Calculated properties

HSE06 with spin–orbit coupling run on KGaH2 (Cmcm), electrons finished: thermoelectric power at 600 K and a carrier density of 1e+18 cm⁻³ = -441 μV K⁻¹, thermoelectric power at 600 K and a carrier density of 1e+19 cm⁻³ = -249 μV K⁻¹, thermoelectric power at 600 K and a carrier density of 1e+20 cm⁻³ = -101 μV K⁻¹